Computed values

At the r2SCAN level, Sb(TeO3)Cl (R32, rhombohedral) shows a volume of the conventional unit cell (hexagonal axes) of 755.6 Å³, a number of atoms in the cell of 36 and a volume per atom of 20.99 Å³. At the PET-MAD-S 1.6 (machine-learned potential) level, scandium aluminate (R3c, rhombohedral) shows a cell volume (hexagonal axes, 30 atoms) of 293.9 Å³. According to LDA, InGaAlAs3 (Pmm2, orthorhombic) has a volume of the unit cell of 286.7 Å³, a number of formula units Z of 2 and a volume per atom of 23.90 Å³. According to PBEsol, AgIn3As2Te2 (P-4m2, tetragonal) has a unit-cell volume (8 atoms) of 244.5 Å³. At the SCAN level, rock-salt hafnium nitride (Fm-3m, cubic) shows a cell volume (8 atoms) of 91.56 Å³. According to vdW-DF, Li2Zn2GaSb (R3m, rhombohedral) has a volume of the conventional unit cell (hexagonal axes, 18 atoms) of 375.5 Å³. According to r2SCAN+D3(BJ)-ATM, K2MgSnS4 (I-42m) has a cell volume of 392.0 Å³ and a number of atoms in the cell of 16. According to r2SCAN, InV9S12 (R-3) has a unit cell volume (hexagonal axes) of 2338 Å³ and a number of formula units Z of 6. At the optB86b-vdW level, FeOCl (Pmmn) shows a conventional cell volume of 96.06 Å³ and a number of atoms in the cell of 6. According to r2SCAN, La3Mn2N5 (Immm, orthorhombic) has a unit cell volume of 292.0 Å³, a number of atoms in the cell of 20 and a volume per atom of 14.60 Å³. At the MACE-MPA-0 (machine-learned potential) level, Zr4PtSi3 (Pm, monoclinic) shows a unit cell volume (8 atoms) of 146.7 Å³. According to PBEsol, Ba2CuAgN (P4/mmm, tetragonal) has a conventional cell volume (Z = 1) of 119.0 Å³.